Crystal	Symmetry	Functional	Remark	Magnetic moment [μB/formula unit]
iron cobalt aluminum silicide (FeCo5Al3Si3)	Imm2, No. 44	LDA	another spin order may be lower	2.29
monoclinic wolframite-type CuWO4	-	HISS	not the ground state	1.00
AuCu3-type PuPt3	-	r²SCAN	-	4.35
FeIr2Pd	R-3m	vdW-DF	-	2.33
intermetallic V6CuAu	Pm-3, No. 200	LDA+SOC	doubtful	0.01
intermetallic Co2In3	P-3m1, No. 164	SOGGA	another spin order may be lower	0.87
InPbPSe	P3m1, No. 156	rev-vdW-DF2	-	0.00
intermetallic CaNiGa3	Pm-3m, No. 221	r²SCAN	-	0.00